Calculated properties

## Ba-Pt-In compound Ba3PtIn2 in C2/c
r2SCAN results
partial DOS of Ba 5d states at E_F per eV and Ba atom: 0.59
partial DOS of Pt 5d states at E_F per eV and Pt atom: 0.19
partial DOS of In 5s states at E_F per eV and In atom: 0.024
partial DOS of In 5p states at E_F per eV and In atom: 0.88

## CaY2CSb in P4/mmm
r2SCAN results
partial DOS of Ca 3d states at E_F per eV and Ca atom: 0.28
partial DOS of Y 4d states at E_F per eV and Y atom: 0.69
partial DOS of C 2p states at E_F per eV and C atom: 0.083
partial DOS of Sb 5s states at E_F per eV and Sb atom: 0.014
partial DOS of Sb 5p states at E_F per eV and Sb atom: 0.056

## MnNiSeS in Pmm2, uniaxially strained by +1% along [010]
r2SCAN-L results
average DOS within approximately ±0.2 eV of the Fermi level: 0.552 states/eV per atom
mean carrier speed at the Fermi energy: 3.005 10⁵ m/s

## Hf3PtAl3Si2 in P-62m
HSE06 results
average DOS within approximately ±0.2 eV of the Fermi level: 0.575 states/eV per atom